Computed values

half-Heusler ScNiSb [F-43m] by PBEsol -> cell volume 219.4 Å³, number of atoms in the cell 12
fluorite-type LuH2 [Fm-3m] by optB88-vdW -> cell volume (Z = 4) 124.2 Å³
Cu2FeBr4 [I-42m] by MACE-MPA-0 (machine-learned potential) -> cell volume (Z = 2) 375.8 Å³
InTe [P63/mmc] by PBEsol+D3 -> cell volume 270.1 Å³, number of formula units Z 4, volume per atom 33.76 Å³
InSbSe2 [C2/m] by r2SCAN -> cell volume (Z = 4) 488.5 Å³, volume per atom 30.53 Å³
TiIrCoRu [F-43m] by LDA (remark: doubtful) -> cell volume 211.0 Å³, number of atoms in the cell 16
W2O3Cl4 [C2/m] by r²SCAN+rVV10 -> cell volume (Z = 2) 358.7 Å³, volume per atom 19.93 Å³
SnSi3C2Ge2 [Pmm2] by MACE-MPA-0 (machine-learned potential) (remark: doubtful: it relaxed to a cell whose proportions differ from the given one's by over 8%) -> cell volume 132.5 Å³, number of formula units Z 1
Sr4Ti4O11 [Amm2] by PBEsol -> cell volume 476.6 Å³, number of formula units Z 2, volume per atom 12.54 Å³
Li3Ag2Cu [Amm2] by PET-MAD-S 1.6 (machine-learned potential) -> cell volume (12 atoms) 180.0 Å³
TiSiO4 [I-4m2] by WC -> cell volume (12 atoms) 121.2 Å³
MgHg3S3Se [R3m] by r2SCAN -> cell volume (hexagonal axes) 624.1 Å³, number of formula units Z 3, volume per atom 26.00 Å³
Y6PtAu5 [Immm] by r2SCAN -> cell volume (Z = 2) 545.0 Å³, volume per atom 22.71 Å³
PtSeO4 [I-4] by TM -> cell volume 157.8 Å³, number of formula units Z 2
RbIO3 [R3m] by r2SCAN -> cell volume (hexagonal axes) 281.0 Å³, number of atoms in the cell 15, volume per atom 18.73 Å³
Ti2TaNb3 [Cmmm] by vdW-DF-C09 -> cell volume 206.3 Å³, number of formula units Z 2
CaIn2Se4 [Cccm] by r²SCAN+rVV10 -> cell volume 765.2 Å³, number of atoms in the cell 28
Fe4CoAl2 [R-3m] by r2SCAN -> cell volume (hexagonal axes) 251.6 Å³, number of atoms in the cell 21, volume per atom 11.98 Å³
HfTi2 [C2/m] by PET-OMat-S (machine-learned potential) -> cell volume (Z = 4) 229.0 Å³
W2Ru [P4/mmm] by r2SCAN -> cell volume 91.50 Å³, number of formula units Z 2
A15 V3Ga by MACE-MPA-0 (machine-learned potential) -> cell volume (8 atoms) 109.3 Å³, volume per atom 13.66 Å³
LiAgMgS2 [P3m1] by r2SCAN -> cell volume 92.90 Å³, number of formula units Z 1, volume per atom 18.58 Å³
Sr2ZrTiO6 [P4/mmm] by MACE-MPA-0 (machine-learned potential) -> cell volume (10 atoms) 134.9 Å³, volume per atom 13.49 Å³
InGaTe2 [P-6m2] by PBE+D3(BJ) -> cell volume 260.0 Å³, number of formula units Z 2, volume per atom 32.50 Å³
In5AlN4AsP [Cm] by PBE -> cell volume 438.8 Å³, number of atoms in the cell 24
CaLiO2 [P4/mmm] by PBE+D4 -> cell volume (Z = 1) 46.69 Å³, volume per atom 11.67 Å³
CsS [Cm] by r2SCAN -> cell volume 1796 Å³, number of atoms in the cell 40
InGeTe3 [P-31m] by r2SCAN -> cell volume 335.2 Å³, number of atoms in the cell 10
Cs2PbZn2O4 [C2/m] by MACE-MPA-0+D3(BJ) (machine-learned potential) -> cell volume (18 atoms) 351.3 Å³
SeO2 [P41] by r²SCAN+rVV10 -> cell volume 193.4 Å³, number of formula units Z 4, volume per atom 16.12 Å³
Ca6MgO7 [R-3] by r2SCAN -> cell volume (hexagonal axes) 553.1 Å³, number of atoms in the cell 42, volume per atom 13.17 Å³
Sc3Ti2GeSi2 [Cmcm] by PBE -> cell volume (Z = 4) 580.8 Å³, volume per atom 18.15 Å³